{"formula": "La2RhGa2", "sg": "C2/m", "xc": "DFT (r2SCAN)", "ΔE_hull [meV/atom]": 63, "cohesive energy per atom [eV per atom]": 4.55, "electronic density of states at the Fermi level N(EF) [per eV per atom]": 0.79, "bare Sommerfeld coefficient [mJ/(mol K²)]": 9.35, "calculated density [g/cm³]": 7.37}
{"formula": "Y2Cr2O7", "sg": "I4_1/a", "xc": "r²SCAN+U", "S_vib at 50 K [J/(mol K)]": 14, "S_vib at 100 K [J/(mol K)]": 51, "S_vib at 200 K [J/(mol K)]": 134, "S_vib at 298 K [J/(mol K)]": 209, "S_vib at 600 K [J/(mol K)]": 374, "S_vib at 1000 K [J/(mol K)]": 507}
{"formula": "HfMoGa6", "sg": "P4/mmm", "xc": "DFT (r2SCAN)", "ΔE_hull [meV/atom]": 50, "cohesive energy per atom [eV per atom]": 3.88, "electronic density of states at the Fermi level N(EF) [per eV per atom]": 0.35, "bare Sommerfeld coefficient [mJ/(mol K²)]": 6.64, "calculated density [g/cm³]": 9.10}
{"formula": "SrMgSi2", "sg": "Pnma", "xc": "DFT (r2SCAN)", "ΔE_hull [meV/atom]": 0.0, "cohesive energy per atom [eV per atom]": 3.62, "electronic density of states at the Fermi level N(EF) [per eV per atom]": 0.13, "bare Sommerfeld coefficient [mJ/(mol K²)]": 1.20, "calculated density [g/cm³]": 3.07}
{"formula": "SrMg2RuGa", "sg": "P4/mmm", "xc": "DFT (r2SCAN)", "ΔE_hull [meV/atom]": 80, "cohesive energy per atom [eV per atom]": 3.07, "electronic density of states at the Fermi level N(EF) [per eV per atom]": 0.32, "bare Sommerfeld coefficient [mJ/(mol K²)]": 3.75, "calculated density [g/cm³]": 4.22}
{"formula": "PaTc2Ga", "sg": "P4/mmm", "xc": "DFT (r2SCAN)", "ΔE_hull [meV/atom]": 20, "cohesive energy per atom [eV per atom]": 5.79, "electronic density of states at the Fermi level N(EF) [per eV per atom]": 0.95, "bare Sommerfeld coefficient [mJ/(mol K²)]": 8.92, "calculated density [g/cm³]": 12.25, "formation energy per atom including spin-orbit coupling [eV per atom]": -0.385}
{"formula": "Mg2PtCu", "sg": "P4/mmm", "xc": "DFT (r2SCAN)", "ΔE_hull [meV/atom]": 62, "cohesive energy per atom [eV per atom]": 3.75, "electronic density of states at the Fermi level N(EF) [per eV per atom]": 0.33, "bare Sommerfeld coefficient [mJ/(mol K²)]": 3.16, "calculated density [g/cm³]": 8.31, "formation energy per atom including spin-orbit coupling [eV per atom]": -0.476}
{"formula": "tetragonal Mn3Ge", "xc": "DFT (r2SCAN)", "S_vib at 50 K [J/(mol K)]": 5.2, "S_vib at 100 K [J/(mol K)]": 28.4, "S_vib at 200 K [J/(mol K)]": 76.8, "S_vib at 298 K [J/(mol K)]": 112.4, "S_vib at 600 K [J/(mol K)]": 179.2, "S_vib at 1000 K [J/(mol K)]": 229.2}
{"formula": "YZr6Sn4", "sg": "R-3m", "xc": "DFT (r2SCAN)", "ΔE_hull [meV/atom]": 82, "cohesive energy per atom [eV per atom]": 5.24, "electronic density of states at the Fermi level N(EF) [per eV per atom]": 0.83, "bare Sommerfeld coefficient [mJ/(mol K²)]": 21.6, "calculated density [g/cm³]": 7.13, "formation energy per atom including spin-orbit coupling [eV per atom]": -0.573}
{"formula": "Ba3Au2Al9", "sg": "Immm", "xc": "DFT (r2SCAN)", "ΔE_hull [meV/atom]": 104, "cohesive energy per atom [eV per atom]": 3.57, "electronic density of states at the Fermi level N(EF) [per eV per atom]": 0.27, "bare Sommerfeld coefficient [mJ/(mol K²)]": 9.0, "calculated density [g/cm³]": 5.11, "formation energy per atom including spin-orbit coupling [eV per atom]": -0.350}
{"formula": "Ti2Ir2SiGe", "sg": "P-6m2", "xc": "PBEsol+DMFT", "γ [mJ/(mol K²)]": 12.558}
{"formula": "TaPdGe", "sg": "P-62m", "xc": "PBEsol+DMFT", "γ [mJ/(mol K²)]": 6.720}
{"formula": "Er5Pt4", "sg": "Pnma", "xc": "DFT (r2SCAN)", "remark": "4f levels left out", "ΔE_hull [meV/atom]": 3, "electronic density of states at the Fermi level N(EF) [per eV per atom]": 0.62, "bare Sommerfeld coefficient [mJ/(mol K²)]": 13.23, "calculated density [g/cm³]": 13.5, "formation energy per atom including spin-orbit coupling [eV per atom]": -1.303}
{"formula": "Cu13As2", "sg": "P-1", "xc": "DFT (r2SCAN)", "ΔE_hull [meV/atom]": 48, "cohesive energy per atom [eV per atom]": 3.71, "electronic density of states at the Fermi level N(EF) [per eV per atom]": 0.28, "bare Sommerfeld coefficient [mJ/(mol K²)]": 9.8, "calculated density [g/cm³]": 8.83}
{"formula": "amorphous B–Si–O–N (21.9 at.% B, 15.8 at.% Si, 57.9 at.% O and 4.4 at.% N)", "xc": "r²SCAN+rVV10", "remark": "a learned potential made the glass; the cells have voids", "phonon contribution to the entropy at 300 K [k_B per atom]": 1.60, "vibrational zero-point energy [meV/atom]": 120}
{"formula": "amorphous FeCoB (atomic ratio Fe:Co:B = 78:12:10)", "xc": "DFT (r2SCAN)", "remark": "a learned potential made the glass", "phonon contribution to the entropy at 300 K [k_B per atom]": 3.30, "vibrational zero-point energy [meV/atom]": 42.4}